DFT results

Task: estimate the r2SCAN meta-GGA result for YRu2 (P63/mmc).
Answer: volume of the unit cell (12 atoms) 211.4 Å³

Q: What does HSE06 hybrid DFT give for VTiC (P4/nmm)?
A: The volume of the unit cell is 68.47 Å³, the number of formula units Z is 2 and the volume per atom is 11.41 Å³.

Q: What does r²SCAN+rVV10 give for Pb4SeSTe2 (P4/mmm)?
A: The volume of the unit cell is 248.9 Å³ and the number of formula units Z is 1.

Q: What does TM give for ZrHfAsP (P-6m2)?
A: The volume of the unit cell is 149.4 Å³, the number of formula units Z is 2 and the volume per atom is 18.68 Å³.

Q: What does vdW-DF2 give for Heusler MnRu2Ge?
A: The volume of the unit cell is 233.1 Å³ and the number of atoms in the cell is 16.

Q: What does rev-vdW-DF2 give for CdI2-type iron(II) bromide?
A: The volume of the unit cell is 72.64 Å³, the number of formula units Z is 1 and the volume per atom is 24.21 Å³.

Q: What does HSE06 hybrid DFT give for h-magnesium oxide?
A: The volume of the unit cell (4 atoms) is 43.95 Å³ and the volume per atom is 10.99 Å³.

Q: What does GGA-PBE give for hexagonal FeGe (P6/mmm)?
A: The volume of the unit cell (Z = 3) is 86.69 Å³ and the volume per atom is 14.45 Å³.

Task: estimate the r²SCAN+rVV10 result for ordered SnSe0.75S0.25Te (Cm).
Answer: volume of the unit cell (24 atoms) 700.3 Å³

Task: estimate the GGA-PBEsol result for InTi7 (Fm-3m).
Answer: volume of the unit cell (32 atoms) 547.6 Å³

Q: What does r2SCAN meta-GGA give for ordered Mg0.2Zn0.8S (Imm2)?
A: The volume of the unit cell (20 atoms) is 403.3 Å³.

Task: estimate the r2SCAN meta-GGA result for Ta5N3 (P-3c1).
Answer: volume of the unit cell 607.2 Å³ and number of formula units Z 6

Task: estimate the r2SCAN meta-GGA result for PdSr2O3 (Immm).
Answer: volume of the unit cell (12 atoms) 181.8 Å³

Task: estimate the r²SCAN+D3(BJ) result for PtSnSe4 (P2/m).
Answer: volume of the unit cell (6 atoms) 141.9 Å³

Q: What does r2SCAN meta-GGA give for HfCu3Te4 (P-43m)?
A: The volume of the unit cell (8 atoms) is 213.1 Å³.

Task: estimate the r2SCAN meta-GGA result for MoNb2Zr2C5 (R-3m).
Answer: volume of the unit cell (hexagonal axes, 30 atoms) 352.0 Å³

Task: estimate the r²SCAN+SOC result for Ti2Si (I4/mcm).
Answer: volume of the unit cell (Z = 4) 185.1 Å³

Task: estimate the r²SCAN+SOC result for CaBeNH (P3m1).
Answer: volume of the unit cell 40.98 Å³, number of formula units Z 1 and volume per atom 10.25 Å³

Task: estimate the GGA-PBE result for ordered PdSi0.25Ge0.75 (Pm).
Answer: volume of the unit cell 131.5 Å³ and number of atoms in the cell 8

Task: estimate the AM05 result for w-BN (P63mc).
Answer: volume of the unit cell 23.49 Å³, number of formula units Z 2 and volume per atom 5.871 Å³

Task: estimate the SevenNet-l3i5 (machine-learned potential) result for PdFeMn2 (P4/mmm).
Answer: volume of the unit cell (Z = 1) 55.16 Å³

Task: estimate the GGA-PBE result for W2ScCuO8 (P2).
Answer: volume of the unit cell 141.0 Å³, number of formula units Z 1 and volume per atom 11.75 Å³

Q: What does r2SCAN meta-GGA give for LaSrPdAg (Amm2)?
A: The volume of the unit cell (8 atoms) is 226.1 Å³.

Q: What does HSE06 hybrid DFT give for two-layer pseudowollastonite (CaSiO3) (C2/c)?
A: The volume of the unit cell is 798.6 Å³, the number of atoms in the cell is 60 and the volume per atom is 13.31 Å³.